CaIrB₂O₆ (#148) was studied in DFT (r2SCAN), where its field gradient Vzz (Ca) equals -2.89 ×10²¹ V/m², its field gradient's asymmetry (Ca) equals 0.02, its quadrupole coupling size (Ca) equals 2.85 MHz, its highest NQR line (Ca) equals 0.610 MHz and its field gradient's asymmetry (B) equals 0.01.
Ga₂AgCsCl₈ (#147) was studied in r2SCAN+rVV10, where its field gradient Vzz (Ga) equals 0.019 ×10²¹ V/m², its field gradient's asymmetry (Ga) equals 0.00, its quadrupole coupling size (Ga) equals 0.078 MHz and its highest NQR line (Ga) equals 0.039 MHz.
Within DFT (r2SCAN), Ag3IrCl6F2 (C2/m) is found to have a field gradient Vzz (F) of -11.0 ×10²¹ V/m² and a field gradient's asymmetry (F) of 0.53.
TiPbKCl₆ (#9) was studied in r2SCAN+U+rVV10, where its field gradient Vzz (K) equals 0.90 ×10²¹ V/m², its field gradient's asymmetry (K) equals 0.17, its quadrupole coupling size (K) equals 1.31 MHz, its highest NQR line (K) equals 0.658 MHz, its field gradient Vzz (Pb) equals -5.88 ×10²¹ V/m² and its field gradient's asymmetry (Pb) equals 0.32.
Within DFT (r2SCAN), FeMgY (#63) is found to have a field gradient Vzz (Fe) of 7.43 ×10²¹ V/m² and a field gradient's asymmetry (Fe) of 0.07.
Within DFT (r2SCAN), Rh₂NiW (#59) is found to have a field gradient Vzz (Rh) of -3.36 ×10²¹ V/m² and a field gradient's asymmetry (Rh) of 0.08.
Sc2HfCuAu2Zn3 (Amm2) was studied in DFT (r2SCAN), where its field gradient Vzz (Sc) equals 2.03 ×10²¹ V/m², its field gradient's asymmetry (Sc) equals 0.62, its quadrupole coupling size (Sc) equals 10.8 MHz and its highest NQR line (Sc) equals 2.22 MHz.
Cs2S (P63/mmc) was studied in r2SCAN+rVV10, where its field gradient Vzz (S) equals 1.13 ×10²¹ V/m², its field gradient's asymmetry (S) equals 0.00, its quadrupole coupling size (S) equals 1.90 MHz and its highest NQR line (S) equals 0.952 MHz.
Within r2SCAN+rVV10, AgRbCsAs (#11) is found to have a field gradient Vzz (Cs) of -7.39 ×10²¹ V/m², a field gradient's asymmetry (Cs) of 0.27, a quadrupole coupling size (Cs) of 0.613 MHz, a highest NQR line (Cs) of 0.130 MHz, a field gradient Vzz (Rb) of -2.29 ×10²¹ V/m² and a field gradient's asymmetry (Rb) of 0.52.
Co₆FeSi₃ (#11) was studied in DFT (r2SCAN), where its field gradient Vzz (Fe) equals 2.70 ×10²¹ V/m² and its field gradient's asymmetry (Fe) equals 0.11.
Nb3Ru3Ge2Si (P31m) was studied in DFT (r2SCAN), where its field gradient Vzz (Nb) equals -4.59 ×10²¹ V/m², its field gradient's asymmetry (Nb) equals 0.06, its quadrupole coupling size (Nb) equals 35.5 MHz, its highest NQR line (Nb) equals 5.91 MHz, its field gradient Vzz (Ru) equals -2.77 ×10²¹ V/m² and its field gradient's asymmetry (Ru) equals 0.19.
Within DFT (r2SCAN), RuZrMgSc (#99) is found to have a field gradient Vzz (Sc) of 1.15 ×10²¹ V/m², a field gradient's asymmetry (Sc) of 0.00, a quadrupole coupling size (Sc) of 6.12 MHz, a highest NQR line (Sc) of 1.31 MHz, a field gradient Vzz (Mg) of 0.45 ×10²¹ V/m² and a field gradient's asymmetry (Mg) of 0.00.
Na3Bi2NpTe6 (C2/m) was studied in r2SCAN+rVV10, where its field gradient Vzz (Bi) equals -3.88 ×10²¹ V/m², its field gradient's asymmetry (Bi) equals 0.09, its quadrupole coupling size (Bi) equals 39.6 MHz and its highest NQR line (Bi) equals 6.59 MHz.
RhAgSe₂ (#12) was studied in DFT (r2SCAN), where its field gradient Vzz (Ag) equals -10.6 ×10²¹ V/m², its field gradient's asymmetry (Ag) equals 0.96, its field gradient Vzz (Rh) equals 3.93 ×10²¹ V/m² and its field gradient's asymmetry (Rh) equals 0.04.
PaRhTe₂ (#11) was studied in r2SCAN+rVV10, where its field gradient Vzz (Rh) equals 22.4 ×10²¹ V/m² and its field gradient's asymmetry (Rh) equals 0.25.
Re₂O₁₃S₂ (#32) was studied in r2SCAN+rVV10, where its field gradient Vzz (Re) equals 13.9 ×10²¹ V/m², its field gradient's asymmetry (Re) equals 0.67, its quadrupole coupling size (Re) equals 653 MHz, its highest NQR line (Re) equals 182 MHz, its field gradient Vzz (S) equals -6.69 ×10²¹ V/m² and its field gradient's asymmetry (S) equals 0.68.
NiCoSrSi₂ (#119) was studied in DFT (r2SCAN), where its field gradient Vzz (Si) equals 3.82 ×10²¹ V/m² and its field gradient's asymmetry (Si) equals 0.18.
Ag9BS6 (P1) was studied in DFT (r2SCAN), where its field gradient Vzz (B) equals -0.165 ×10²¹ V/m², its field gradient's asymmetry (B) equals 0.85, its quadrupole coupling size (B) equals 0.162 MHz and its highest NQR line (B) equals 0.090 MHz.
Within DFT (r2SCAN), Zr₄CON₂ (#10) is found to have a field gradient Vzz (C) of 0.34 ×10²¹ V/m², a field gradient's asymmetry (C) of 0.54, a field gradient Vzz (O) of -0.68 ×10²¹ V/m², a field gradient's asymmetry (O) of 0.06, a quadrupole coupling size (O) of 0.421 MHz and a highest NQR line (O) of 0.126 MHz.
ZnCoTi₃ (#11) was studied in DFT (r2SCAN), where its field gradient Vzz (Co) equals -4.22 ×10²¹ V/m², its field gradient's asymmetry (Co) equals 0.76, its quadrupole coupling size (Co) equals 42.9 MHz, its highest NQR line (Co) equals 8.62 MHz, its field gradient Vzz (Zn) equals -5.24 ×10²¹ V/m² and its field gradient's asymmetry (Zn) equals 0.64.
Within DFT (r2SCAN), Ga₄Ir₃NiY₂ (#115) is found to have a field gradient Vzz (Y) of 4.27 ×10²¹ V/m², a field gradient's asymmetry (Y) of 0.32, a field gradient Vzz (Ni) of 0.75 ×10²¹ V/m², a field gradient's asymmetry (Ni) of 0.00, a quadrupole coupling size (Ni) of 2.96 MHz and a highest NQR line (Ni) of 1.48 MHz.
EuCsS₂ (#194) was studied in r2SCAN+rVV10, where its field gradient Vzz (Cs) equals -15.9 ×10²¹ V/m², its field gradient's asymmetry (Cs) equals 0.00, its quadrupole coupling size (Cs) equals 1.32 MHz, its highest NQR line (Cs) equals 0.282 MHz, its field gradient Vzz (S) equals 1.55 ×10²¹ V/m² and its field gradient's asymmetry (S) equals 0.00.
Within DFT (r2SCAN), Mn6Ga2N (P4/mmm) is found to have a field gradient Vzz (Ga) of 0.98 ×10²¹ V/m², a field gradient's asymmetry (Ga) of 0.00, a quadrupole coupling size (Ga) of 4.03 MHz, a highest NQR line (Ga) of 2.02 MHz, a field gradient Vzz (N) of -0.35 ×10²¹ V/m² and a field gradient's asymmetry (N) of 0.00.
chalcopyrite AIS was studied in DFT (r2SCAN), where its field gradient Vzz (Ag) equals 2.60 ×10²¹ V/m², its field gradient's asymmetry (Ag) equals 0.00, its field gradient Vzz (In) equals -0.58 ×10²¹ V/m², its field gradient's asymmetry (In) equals 0.00, its quadrupole coupling size (In) equals 10.8 MHz and its highest NQR line (In) equals 1.79 MHz.
SnTiSr₂O₆ (#225) was studied in DFT (r2SCAN), where its field gradient Vzz (Sr) equals 0.00 ×10²¹ V/m², its field gradient Vzz (Ti) equals 0.00 ×10²¹ V/m², its field gradient Vzz (Sn) equals 0.00 ×10²¹ V/m², its field gradient Vzz (O) equals 5.44 ×10²¹ V/m², its field gradient's asymmetry (O) equals 0.00 and its quadrupole coupling size (O) equals 3.37 MHz.
Sr2Ga3Al4Sn (P-4m2) was studied in DFT (r2SCAN), where its field gradient Vzz (Sr) equals 1.64 ×10²¹ V/m², its field gradient's asymmetry (Sr) equals 0.37, its quadrupole coupling size (Sr) equals 12.1 MHz, its highest NQR line (Sr) equals 1.99 MHz, its field gradient Vzz (Sn) equals -12.3 ×10²¹ V/m² and its field gradient's asymmetry (Sn) equals 0.00.
Within r2SCAN+rVV10, PbCa₄Po₅ (#139) is found to have a field gradient Vzz (Pb) of 10.5 ×10²¹ V/m² and a field gradient's asymmetry (Pb) of 0.00.
Within r2SCAN+U, FeNa₂KO₃ (#62) is found to have a field gradient Vzz (K) of -3.42 ×10²¹ V/m², a field gradient's asymmetry (K) of 0.11, a quadrupole coupling size (K) of 4.98 MHz, a highest NQR line (K) of 2.50 MHz, a field gradient Vzz (Na) of 1.22 ×10²¹ V/m² and a field gradient's asymmetry (Na) of 0.50.
Within DFT (r2SCAN), Ti₄SiPN₂ (#187) is found to have a field gradient Vzz (Si) of -7.74 ×10²¹ V/m², a field gradient's asymmetry (Si) of 0.00, a field gradient Vzz (P) of -3.07 ×10²¹ V/m², a field gradient's asymmetry (P) of 0.00 and a field gradient Vzz (N) of 0.02 ×10²¹ V/m².
FePaOsO6 (C2/c) was studied in r2SCAN+U, where its field gradient Vzz (Fe) equals 17.2 ×10²¹ V/m² and its field gradient's asymmetry (Fe) equals 0.17.
CuNi₃C (#221) was studied in DFT (r2SCAN), where its field gradient Vzz (Ni) equals 3.68 ×10²¹ V/m², its field gradient's asymmetry (Ni) equals 0.00, its quadrupole coupling size (Ni) equals 14.4 MHz, its highest NQR line (Ni) equals 7.21 MHz, its field gradient Vzz (Cu) equals 0.00 ×10²¹ V/m² and its field gradient Vzz (C) equals 0.00 ×10²¹ V/m².
Within DFT (r2SCAN), FrHgF5 (Imma) is found to have a field gradient Vzz (Fr) of -7.76 ×10²¹ V/m² and a field gradient's asymmetry (Fr) of 0.43.